{"formula": "monoclinic La₈PtAu₂", "sg": "#12", "xc": "DFT (r2SCAN)", "electrons per atom (filled shells, La 5d)": 2.3, "band centre from the Fermi level (filled shells, La 5d) [eV]": -1.39, "electrons per atom (filled shells, La 4f)": 0.1, "band centre from the Fermi level (filled shells, La 4f) [eV]": -1.33, "electrons per atom (filled shells, Pt 5d)": 8.9, "band centre from the Fermi level (filled shells, Pt 5d) [eV]": -3.43}
{"formula": "monoclinic Na₂AcPuSe₄", "sg": "#10", "xc": "r2SCAN+rVV10", "electrons per atom (filled shells, Ac 6d)": 1.8, "electrons per atom (filled shells, Ac 5f)": 0.5, "band centre from the valence band top (filled shells, Ac 5f) [eV]": -2.40, "electrons per atom (filled shells, Pu 6d)": 2.0, "electrons per atom (filled shells, Pu 5f)": 5.3, "band centre from the valence band top (filled shells, Pu 5f) [eV]": -0.68}
{"formula": "Hf2NbIr", "sg": "P4/mmm", "xc": "DFT (r2SCAN)", "electrons per atom (filled shells, Hf 5d)": 3.0, "band centre from the Fermi level (filled shells, Hf 5d) [eV]": -2.36, "electrons per atom (filled shells, Nb 4d)": 4.3, "band centre from the Fermi level (filled shells, Nb 4d) [eV]": -1.53, "electrons per atom (filled shells, Ir 5d)": 7.9, "band centre from the Fermi level (filled shells, Ir 5d) [eV]": -3.38}
{"formula": "tetragonal ScZrRuGa", "sg": "#99", "xc": "DFT (r2SCAN)", "electrons per atom (filled shells, Ga 4s)": 1.2, "band centre from the Fermi level (filled shells, Ga 4s) [eV]": -6.90, "electrons per atom (filled shells, Ga 4p)": 2.4, "band centre from the Fermi level (filled shells, Ga 4p) [eV]": -2.72}